{"compound": "GaGeSe", "space_group": "R-3m", "method": "HSE06 with spin–orbit coupling", "intrinsic carrier concentration at 600 K [cm⁻³]": 8.7e+14, "intrinsic carrier concentration at 900 K [cm⁻³]": 4.4e+16}